Computed values

DFT-r2SCAN run on Cu5Ni12La2 (R-3m, No. 166) finished: total magnetic moment per atom = 0.18 Bohr magnetons per atom
DFT-r2SCAN run on SrTi(PO4)2 (C2/m) finished: second-order elastic constant C46 = -16.7 GPa